formula & symmetry & functional & remark & result \\
\hline
DyCu4Al8 & I4/mmm & r2SCAN & - & convex hull distance ΔE$_{hull}$ 0.0 meV atom⁻¹; N(E$_{F}$) 0.25 per eV per atom; unrenormalized Sommerfeld coefficient γ$_{0}$ 7.7 mJ/(mol K²); crystal density 5.41 g/cm3 \\
Ni2Rh6Pt & C2/m & r2SCAN & - & convex hull distance ΔE$_{hull}$ 45 meV atom⁻¹; atomization energy per atom 5.28 eV atom⁻¹; N(E$_{F}$) 1.28 per eV per atom; unrenormalized Sommerfeld coefficient γ$_{0}$ 27.18 mJ/(mol K²); crystal density 12.85 g/cm3; formation energy E$_{f}$ calculated with spin–orbit coupling (SOC) 0.010 eV atom⁻¹ \\
ThMn12-type LaFe$_{12}$ & - & r2SCAN & - & convex hull distance ΔE$_{hull}$ 84 meV atom⁻¹; atomization energy per atom 4.53 eV atom⁻¹; N(E$_{F}$) 0.65 per eV per atom; unrenormalized Sommerfeld coefficient γ$_{0}$ 20.0 mJ/(mol K²); crystal density 7.56 g/cm3 \\
tetragonal SrIrGa$_{3}$ & #107 & r2SCAN & - & convex hull distance ΔE$_{hull}$ 44 meV atom⁻¹; atomization energy per atom 4.05 eV atom⁻¹; N(E$_{F}$) 0.47 per eV per atom; unrenormalized Sommerfeld coefficient γ$_{0}$ 5.55 mJ/(mol K²); crystal density 7.99 g/cm3; formation energy E$_{f}$ calculated with spin–orbit coupling (SOC) -0.553 eV atom⁻¹ \\
Y3N2S & P63/mmc & r2SCAN & - & convex hull distance ΔE$_{hull}$ 8 meV atom⁻¹; atomization energy per atom 6.20 eV atom⁻¹; N(E$_{F}$) 0.19 per eV per atom; unrenormalized Sommerfeld coefficient γ$_{0}$ 2.64 mJ/(mol K²); crystal density 5.40 g/cm3 \\
orthorhombic Y$_{4}$SnCBi & #63 & r2SCAN & - & convex hull distance ΔE$_{hull}$ 42 meV atom⁻¹; atomization energy per atom 5.07 eV atom⁻¹; N(E$_{F}$) 0.58 per eV per atom; unrenormalized Sommerfeld coefficient γ$_{0}$ 9.59 mJ/(mol K²); crystal density 6.25 g/cm3; formation energy E$_{f}$ calculated with spin–orbit coupling (SOC) -0.826 eV atom⁻¹ \\
rhombohedral Sc$_{4}$CoRh$_{2}$Zn & #166 & r2SCAN & - & convex hull distance ΔE$_{hull}$ 43 meV atom⁻¹; atomization energy per atom 4.83 eV atom⁻¹; N(E$_{F}$) 0.39 per eV per atom; unrenormalized Sommerfeld coefficient γ$_{0}$ 7.44 mJ/(mol K²); crystal density 6.30 g/cm3 \\
orthorhombic Er$_{2}$ReC$_{2}$ & #62 & r2SCAN & 4f levels left out & convex hull distance ΔE$_{hull}$ 0.0 meV atom⁻¹; N(E$_{F}$) 0.36 per eV per atom; unrenormalized Sommerfeld coefficient γ$_{0}$ 4.20 mJ/(mol K²); crystal density 11.31 g/cm3; formation energy E$_{f}$ calculated with spin–orbit coupling (SOC) -0.588 eV atom⁻¹ \\